According to r²SCAN, harmonic, CsCl-type PdIn has a r2SCAN wavenumber of the lowest Γ-point optical phonon (negative when imaginary) of 139 1/cm, an ω_max(Γ) (r2SCAN, no LO-TO splitting) of 139 1/cm, a lowest cell-doubling phonon frequency (r2SCAN, negative if imaginary) of 51 1/cm, a max. imag. phonon freq. (r2SCAN, listed as negative, 0 if none) of 0 1/cm, a r²SCAN maximum phonon frequency ω_max of 169 1/cm and a ⟨ωph⟩ (r2SCAN) of 103 1/cm.